According to DFT-LDA, ordered SnNBr₀.₅I₀.₅ (Pmm2, #25) has an electron effective mass of 0.13 m_e.
At the r2SCAN+rVV10 level, La6Mn2InGaS14 (P3) (remark: not the ground state; doubtful) shows an electron effective mass of 1.70 m_e.
At the GLLB-SC level, BaCaZnP₂ (Cmc2₁, #36) shows an electron effective mass of 0.33 m_e.
At the r²SCAN level, NaTaO₃ (Cmcm, #63) shows an electron effective mass of 0.50 m_e.